Calculated properties

Within DFT (r2SCAN), Ba$_{2}$C$_{3}$ (I$\bar{4}$3d) is found to have a rigidity modulus of 23 GPa and a Young modulus of 60 GPa.
SnNaP (P6$_{3}$mc) (temperature: 600 K) was studied in r2SCAN+rVV10, where its third-order anharmonic force in classically sampled thermal configurations as a percent of the harmonic force equals 29, its 4ph percentage of the scattering rate of heat-carrying modes equals 26 and its percentage contribution of tunneling to thermal conductivity equals 6.
Within r2SCAN+rVV10, Ga$_{2}$MgTeSe$_{3}$ (P1) is found to have a hull distance of 23 meV per atom, an atomisation energy per atom of 3.47 eV/atom, a density ρ of 4.67 g/cc and a SOC-corrected formation energy of -0.823 eV/atom.
Within DD-RSH-CAM, the O self-interstitial (O$_{\mathrm{i}}$) in B-Nb$_{2}$O$_{5}$ is found to have a zero-phonon line energy E$_{ZPL}$ for capture of a hole by the defect with charge 0 of 2.58 eV, a relaxation energy for hole capture in charge state 0 of 1.48 eV, a vertical emission energy for radiative hole capture by the 0 state of 1.09 eV and an emission FWHM at 300 K for hole capture in charge state 0 of 0.83 eV.
Fe2NiB (I-4) was studied in DFT (r2SCAN), where its Fe 3d partial density of states at the Fermi level per eV per Fe atom equals 0.67, its Ni 3d partial density of states at the Fermi level per eV per Ni atom equals 0.64 and its B 2p partial density of states at the Fermi level per eV per B atom equals 0.20.
Within DFT (r2SCAN), Ca3SbO6 (C2/m) is found to have a Sb-site V$_{zz}$ of 7.64 ×10²¹ V/m², a (V$_{xx}$ − V$_{yy}$)/V$_{zz}$ at the Sb site of 0.22, a Sb NQCC (absolute value) of 100 MHz and a highest pure quadrupole resonance frequency of antimony of 29.8 MHz.
MgAg6Al (P4/mmm) was studied in DFT (r2SCAN), where its minimum Ag–Ag interatomic distance equals 2.83 Å, its Ag–Al nearest-neighbor distance equals 2.87 Å and its Mg–Ag nearest-neighbor distance equals 2.87 Å.
A missing P atom (v$_{\mathrm{P}}$) in Al$_{2}$Ca$_{3}$P$_{4}$ (C2/c) (8f site, fractional coordinates 0.16, 0.09, 0.94) was studied in r2SCAN with HSE06 band edges, where its unpaired-spin count for q = +3 equals 0.00, its unpaired-spin count for q = +2 equals 1, its unpaired-spin count for q = +1 equals 0.00, its unpaired-spin count for q = 0 equals 1 and its unpaired-spin count for q = -1 equals 0.00.